First-principles data

LiZrBi [P4/nmm] / DFT-HSE06 / unit cell volume (Z = 2): 148.4 Å³
Hf3 Te8 Ti1 [P2/m] / PBE+D3(BJ) / unit cell volume (12 atoms): 330.9 Å³
Ag2 Al1 Li1 [P4/mmm] / BLYP / unit cell volume: 68.22 Å³ / number of formula units Z: 1 / volume per atom: 17.05 Å³
Co1 Ru1 [Cmme] / DFT-PBE / unit cell volume: 103.5 Å³ / number of atoms in the cell: 8
PtNi2 [P-3m1] / MACE-MPA-0 (machine-learned potential) / unit cell volume: 38.60 Å³ / number of atoms in the cell: 3
Co1 Pd6 Sb1 [P4/mmm] / DFT-PBEsol / unit cell volume (Z = 1): 118.4 Å³ / volume per atom: 14.80 Å³
Be17 Mo2 [R-3m] / DFT-r2SCAN / unit cell volume (hexagonal axes, Z = 3): 485.6 Å³
Pt1 Se4 Zr1 [P-3m1] / PBE+D3(BJ) / unit cell volume (6 atoms): 133.5 Å³